Formula, Space group, Case, Method, Result
yttrium copper sulfide (YCuS2), Pnma, p-type carriers, r²SCAN + spin-orbit coupling, "Seebeck coefficient (1e+18 cm⁻³ doping, 300 K) 538 μV/K; Seebeck coefficient (1e+19 cm⁻³ doping, 300 K) 344 μV/K; Seebeck coefficient (1e+20 cm⁻³ doping, 300 K) 184 μV/K; Seebeck coefficient (1e+21 cm⁻³ doping, 300 K) 87 μV/K"
intermetallic V6RuRh5, P2/m, -, DFT-r2SCAN, vanadium 3d occupation number per atom 3.8; mean energy of the filled vanadium 3d states measured from the Fermi level -2.09 eV; ruthenium 4d occupation number per atom 7.3; mean energy of the filled ruthenium 4d states measured from the Fermi level -2.98 eV; rhodium 4d occupation number per atom 8.2; mean energy of the filled rhodium 4d states measured from the Fermi level -3.27 eV
potassium scandium sulfide (KScS2), R-3m, at T = 600 K, DFT-r2SCAN, "κ_L along a 3.3 W/mK; lattice thermal conductivity along the b axis 3.3 W/mK; κ_L,c 2.0 W/mK"
Y6RhAg5, Cmmm, -, DFT-r2SCAN, PDOS(E_F) of yttrium 4d orbitals per eV per atom of Y 0.80; PDOS(E_F) of rhodium 4d orbitals per eV per atom of Rh 0.31; PDOS(E_F) of silver 4d orbitals per eV per atom of Ag 0.066
Ag2HgZrS2TeSe, P1, -, MACE-MPA-0 (machine-learned potential), bulk modulus 33 GPa
RbLiOsCl6, P312, -, DFT-HSE06, theoretical band gap 1.5 eV
Y2ZnSnGe, Pmmn, -, DFT-r2SCAN, "lightness in the CIE L*a*b* color space 76; a* 0.00; CIELAB b* (+ yellow, − blue) 7; CIELAB chroma 7"
NaInOSe, Pmc2_1, -, DFT-r2SCAN, density-of-states mass of conduction electrons 0.27 mₑ; effective DOS N_c (T = 300 K) 3.5e+18 per cm³; energy offset of the second conduction band from the first 2.03 eV; hole effective mass m_p* 2.1 mₑ; density-of-states mass m_d* for holes 4.4 mₑ; effective density of states at the valence band edge at 300 K 2.3e+20 per cm³